DFT results

* double perovskite MoCaSr<sub>2</sub>O<sub>6</sub>, hole carriers: r2SCAN + SOC (remark: The holes are so heavy that they may hop rather than move in bands, which the calculation assumes) highest power factor over relaxation time (300 K) 10 ×10¹⁰ W/(m K² s), highest power factor over relaxation time (600 K) 11 ×10¹⁰ W/(m K² s), highest power factor over relaxation time (900 K) 13 ×10¹⁰ W/(m K² s)
* orthorhombic barium strontium silicide (BaSr<sub>3</sub>Si<sub>2</sub>) (Pmc2<sub>1</sub>), hole carriers: r2SCAN + SOC (remark: The undoped crystal's own electrons and holes change the coefficient by 10 μV/K or more up to 10¹⁹ per cm³ at 600 K and up to 10²⁰ at 900 K, and the second set's often at heavier doping and lower temperature too. Those values, of which some even have their sign reversed, hang on the gap, and on giving electrons and holes the same relaxation time. r2SCAN usually makes a gap too narrow. HSE06 gives these bands a gap of 0.56 eV) highest power factor over relaxation time (300 K) 4.6 ×10¹⁰ W/(m K² s)
* orthorhombic bismuth indium sulfide (BiInS<sub>3</sub>) (Pnma), negative charge carriers (e⁻): r2SCAN + SOC highest power factor over relaxation time (300 K) 3.4 ×10¹⁰ W/(m K² s), highest power factor over relaxation time (600 K) 8.2 ×10¹⁰ W/(m K² s), highest power factor over relaxation time (900 K) 13 ×10¹⁰ W/(m K² s)
* luzonite-type AlGa<sub>3</sub>As<sub>4</sub>, hole carriers: r2SCAN + SOC highest power factor over relaxation time (with a coefficient of at least 100 microvolt per K, 300 K) 7.1 ×10¹⁰ W/(m K² s), highest power factor over relaxation time (with a coefficient of at least 100 microvolt per K, 600 K) 31 ×10¹⁰ W/(m K² s)
* monoclinic barium strontium indium arsenide (Ba<sub>2</sub>SrIn<sub>2</sub>As<sub>4</sub>) (C2/m), hole carriers: HSE06 + SOC highest power factor over relaxation time (300 K) 7.1 ×10¹⁰ W/(m K² s), highest power factor over relaxation time (600 K) 19 ×10¹⁰ W/(m K² s), highest power factor over relaxation time (900 K) 32 ×10¹⁰ W/(m K² s)
* rhombohedral sodium tantalum nitride (NaTaN<sub>2</sub>) (R-3m), negative charge carriers (e⁻): r2SCAN + SOC highest power factor over relaxation time (300 K) 15 ×10¹⁰ W/(m K² s), highest power factor over relaxation time (600 K) 44 ×10¹⁰ W/(m K² s), highest power factor over relaxation time (900 K) 82 ×10¹⁰ W/(m K² s)
* monoclinic strontium tin selenide (SrSnSe<sub>2</sub>) (Cm), hole carriers: HSE06 + SOC highest power factor over relaxation time (with a coefficient of at least 100 microvolt per K, 300 K) 2.9 ×10¹⁰ W/(m K² s), highest power factor over relaxation time (with a coefficient of at least 100 microvolt per K, 600 K) 11 ×10¹⁰ W/(m K² s), highest power factor over relaxation time (with a coefficient of at least 100 microvolt per K, 900 K) 52 ×10¹⁰ W/(m K² s)
* rhombohedral cadmium chloride (CdCl<sub>2</sub>) (R-3m), hole carriers: HSE06 + SOC highest power factor over relaxation time (300 K) 62 ×10¹⁰ W/(m K² s), highest power factor over relaxation time (600 K) 94 ×10¹⁰ W/(m K² s), highest power factor over relaxation time (900 K) 100 ×10¹⁰ W/(m K² s)
* Bi3AsTe3 (P21/m), electrons: r2SCAN + SOC (remark: The undoped crystal's own electrons and holes change the coefficient by 10 μV/K or more up to 10²⁰ per cm³ at 300 K, up to 10²⁰ at 600 K and up to 10²⁰ at 900 K, and the second set's often at heavier doping and lower temperature too. Those values hang on the overlap, and on giving electrons and holes the same relaxation time. r2SCAN can close a real gap. HSE06 gives these bands no gap) highest power factor over relaxation time (with a coefficient of at least 100 microvolt per K, 600 K) 52 ×10¹⁰ W/(m K² s)
* orthorhombic scandium tantalum cobalt antimonide (ScTaCo<sub>2</sub>Sb<sub>2</sub>) (Pmn2<sub>1</sub>), negative charge carriers (e⁻): HSE06 + SOC highest power factor over relaxation time (300 K) 16 ×10¹⁰ W/(m K² s), highest power factor over relaxation time (600 K) 41 ×10¹⁰ W/(m K² s), highest power factor over relaxation time (900 K) 64 ×10¹⁰ W/(m K² s)
* tetragonal barium gold oxide (Ba<sub>5</sub>Au<sub>2</sub>O<sub>8</sub>) (I4/mmm), hole carriers: r2SCAN + SOC highest power factor over relaxation time (300 K) 9.0 ×10¹⁰ W/(m K² s), highest power factor over relaxation time (600 K) 20 ×10¹⁰ W/(m K² s), highest power factor over relaxation time (900 K) 25 ×10¹⁰ W/(m K² s)
* orthorhombic CuGeON (Pmc2<sub>1</sub>), negative charge carriers (e⁻): r2SCAN + SOC highest power factor over relaxation time (300 K) 3.0 ×10¹⁰ W/(m K² s), highest power factor over relaxation time (600 K) 12 ×10¹⁰ W/(m K² s), highest power factor over relaxation time (900 K) 26 ×10¹⁰ W/(m K² s)
* cubic zinc scandium oxide (ZnSc<sub>2</sub>O<sub>4</sub>) (Fd-3m), hole carriers: HSE06 + SOC highest power factor over relaxation time (300 K) 23 ×10¹⁰ W/(m K² s), highest power factor over relaxation time (600 K) 52 ×10¹⁰ W/(m K² s), highest power factor over relaxation time (900 K) 69 ×10¹⁰ W/(m K² s)
* monoclinic barium tin fluoride (BaSn<sub>2</sub>F<sub>6</sub>) (C2/c), hole carriers: r2SCAN + SOC highest power factor over relaxation time (300 K) 10 ×10¹⁰ W/(m K² s), highest power factor over relaxation time (600 K) 14 ×10¹⁰ W/(m K² s), highest power factor over relaxation time (900 K) 17 ×10¹⁰ W/(m K² s)
* orthorhombic RbAsO<sub>2</sub> (Pbcm), hole carriers: r2SCAN + SOC (remark: The holes are so heavy that they may hop rather than move in bands, which the calculation assumes) highest power factor over relaxation time (300 K) 14 ×10¹⁰ W/(m K² s), highest power factor over relaxation time (600 K) 18 ×10¹⁰ W/(m K² s), highest power factor over relaxation time (900 K) 18 ×10¹⁰ W/(m K² s)
* TiRuGe (Ima2), electrons: r2SCAN + SOC (remark: The undoped crystal's own electrons and holes change the coefficient by 10 μV/K or more up to 10²¹ per cm³ at 300 K, up to 10²¹ at 600 K and up to 10²¹ at 900 K, and the second set's often at heavier doping and lower temperature too. Those values, of which some even have their sign reversed, hang on the overlap, and on giving electrons and holes the same relaxation time. HSE06 gives these bands no gap) highest power factor over relaxation time (300 K) 0.0031 ×10¹⁰ W/(m K² s), highest power factor over relaxation time (600 K) 0.19 ×10¹⁰ W/(m K² s), highest power factor over relaxation time (900 K) 0.56 ×10¹⁰ W/(m K² s)
* MgCuAs (P4/nmm), electrons: HSE06 + SOC highest power factor over relaxation time (300 K) 6.2 ×10¹⁰ W/(m K² s), highest power factor over relaxation time (600 K) 20 ×10¹⁰ W/(m K² s), highest power factor over relaxation time (900 K) 45 ×10¹⁰ W/(m K² s)
* fluorite ThO<sub>2</sub>, negative charge carriers (e⁻): HSE06 + SOC highest power factor over relaxation time (300 K) 95 ×10¹⁰ W/(m K² s), highest power factor over relaxation time (600 K) 140 ×10¹⁰ W/(m K² s), highest power factor over relaxation time (900 K) 160 ×10¹⁰ W/(m K² s)
* hexagonal gold aluminum sulfide (AuAlS<sub>2</sub>) (P6<sub>3</sub>/mmc), negative charge carriers (e⁻): HSE06 + SOC highest power factor over relaxation time (300 K) 6.9 ×10¹⁰ W/(m K² s), highest power factor over relaxation time (600 K) 19 ×10¹⁰ W/(m K² s), highest power factor over relaxation time (900 K) 35 ×10¹⁰ W/(m K² s)
* AuSn2As3 (Cc), electrons: HSE06 + SOC highest power factor over relaxation time (300 K) 9.5 ×10¹⁰ W/(m K² s), highest power factor over relaxation time (600 K) 27 ×10¹⁰ W/(m K² s), highest power factor over relaxation time (900 K) 52 ×10¹⁰ W/(m K² s)
* monoclinic lead zirconium oxide (PbZr<sub>3</sub>O<sub>7</sub>) (P2<sub>1</sub>/m), hole carriers: HSE06 + SOC highest power factor over relaxation time (300 K) 9.4 ×10¹⁰ W/(m K² s), highest power factor over relaxation time (600 K) 14 ×10¹⁰ W/(m K² s), highest power factor over relaxation time (900 K) 16 ×10¹⁰ W/(m K² s)
* ZnGa2TeSe3 (P1), electrons: r2SCAN + SOC highest power factor over relaxation time (with a coefficient of at least 100 microvolt per K, 300 K) 3.3 ×10¹⁰ W/(m K² s), highest power factor over relaxation time (with a coefficient of at least 100 microvolt per K, 600 K) 12 ×10¹⁰ W/(m K² s), highest power factor over relaxation time (with a coefficient of at least 100 microvolt per K, 900 K) 36 ×10¹⁰ W/(m K² s)
* monticellite (MgCaSiO<sub>4</sub>), hole carriers: HSE06 + SOC highest power factor over relaxation time (300 K) 14 ×10¹⁰ W/(m K² s), highest power factor over relaxation time (600 K) 23 ×10¹⁰ W/(m K² s), highest power factor over relaxation time (900 K) 26 ×10¹⁰ W/(m K² s)
* MgZnGe2O6 (C2/c), electrons: r2SCAN + SOC highest power factor over relaxation time (300 K) 2.4 ×10¹⁰ W/(m K² s), highest power factor over relaxation time (600 K) 6.6 ×10¹⁰ W/(m K² s), highest power factor over relaxation time (900 K) 12 ×10¹⁰ W/(m K² s)
* Mg4CdS5 (I-4m2), electrons: HSE06 + SOC highest power factor over relaxation time (300 K) 2.1 ×10¹⁰ W/(m K² s), highest power factor over relaxation time (600 K) 5.6 ×10¹⁰ W/(m K² s), highest power factor over relaxation time (900 K) 9.1 ×10¹⁰ W/(m K² s)
* monoclinic HgCu<sub>2</sub>GeTe<sub>3</sub>S (Cm), negative charge carriers (e⁻): r2SCAN + SOC (remark: The undoped crystal's own electrons and holes change the coefficient by 10 μV/K or more up to 10¹⁹ per cm³ at 300 K, up to 10¹⁹ at 600 K and up to 10²⁰ at 900 K, and the second set's often at heavier doping and lower temperature too. Those values, of which some even have their sign reversed, hang on the overlap, and on giving electrons and holes the same relaxation time. r2SCAN can close a real gap. HSE06 gives these bands a gap of 0.27 eV) highest power factor over relaxation time (300 K) 2.7 ×10¹⁰ W/(m K² s), highest power factor over relaxation time (600 K) 9.6 ×10¹⁰ W/(m K² s), highest power factor over relaxation time (900 K) 18 ×10¹⁰ W/(m K² s)
* β-ZnB4O7, holes: r2SCAN + SOC highest power factor over relaxation time (300 K) 9.9 ×10¹⁰ W/(m K² s), highest power factor over relaxation time (600 K) 23 ×10¹⁰ W/(m K² s), highest power factor over relaxation time (900 K) 33 ×10¹⁰ W/(m K² s)
* Ag2CdSiS4 (Pmn21), holes: r2SCAN + SOC highest power factor over relaxation time (with a coefficient of at least 100 microvolt per K, 300 K) 5.6 ×10¹⁰ W/(m K² s)
* monoclinic TiKPSe<sub>5</sub> (C2/m), hole carriers: HSE06 + SOC highest power factor over relaxation time (300 K) 9.7 ×10¹⁰ W/(m K² s), highest power factor over relaxation time (600 K) 17 ×10¹⁰ W/(m K² s), highest power factor over relaxation time (900 K) 21 ×10¹⁰ W/(m K² s)
* orthorhombic magnesium tantalum sulfide (MgTa<sub>2</sub>S<sub>4</sub>) (Imm2), hole carriers: r2SCAN + SOC (remark: The undoped crystal's own electrons and holes change the coefficient by 10 μV/K or more up to 10¹⁸ per cm³ at 300 K, up to 10¹⁹ at 600 K and up to 10²⁰ at 900 K, and the second set's often at heavier doping and lower temperature too. Those values, of which some even have their sign reversed, hang on the gap, and on giving electrons and holes the same relaxation time. r2SCAN usually makes a gap too narrow. HSE06 gives these bands a gap of 0.48 eV) highest power factor over relaxation time (with a coefficient of at least 100 microvolt per K, 300 K) 3.5 ×10¹⁰ W/(m K² s), highest power factor over relaxation time (with a coefficient of at least 100 microvolt per K, 600 K) 14 ×10¹⁰ W/(m K² s), highest power factor over relaxation time (with a coefficient of at least 100 microvolt per K, 900 K) 32 ×10¹⁰ W/(m K² s)
* triclinic Ga<sub>2</sub>BaGeSe<sub>6</sub> (P1), negative charge carriers (e⁻): HSE06 + SOC highest power factor over relaxation time (300 K) 15 ×10¹⁰ W/(m K² s), highest power factor over relaxation time (600 K) 30 ×10¹⁰ W/(m K² s), highest power factor over relaxation time (900 K) 35 ×10¹⁰ W/(m K² s)
* Cd2SeS (P3m1), holes: HSE06 + SOC highest power factor over relaxation time (300 K) 5.3 ×10¹⁰ W/(m K² s), highest power factor over relaxation time (600 K) 17 ×10¹⁰ W/(m K² s), highest power factor over relaxation time (900 K) 33 ×10¹⁰ W/(m K² s)